Calculated properties

| Compound | Symmetry | System | Functional | Remark | Result |
|---|---|---|---|---|---|
| Li3TlTiS4 | P-43m | Ti vacancy | r2SCAN+rVV10 with HSE06 band edges | further charges may be stable | (2+/+) charge transition level above the VBM 1.46 eV; (2+/+) charge transition level below the CBM 2.14 eV; (+/0) charge transition level above the VBM 1.54 eV; (+/0) charge transition level below the CBM 2.06 eV; (0/2-) charge transition level above the VBM 2.41 eV; (0/2-) charge transition level below the CBM 1.20 eV |
| monoclinic gallium(III) oxide | - | complex of a substitutional Sn impurity at the Ga site and the H interstitial (Sn_Ga–H_i) | r2SCAN | - | (2+/0) charge transition level above the VBM 3.03 eV |